{"formula": "P-4m2 CdZnTe2(001) [zincblende (100)] on Fm-3m BaO(100)", "xc": "r2SCAN+rVV10", "work per unit area to separate the interface into two free surfaces [J/m^2]": 0.78, "shortest interatomic distance across the interface [Å]": 1.91, "interface dipole [eV]": 2.52}
{"formula": "RbAg(NO3)F", "sg": "P-6m2", "xc": "r²SCAN", "K0 [GPa]": 35}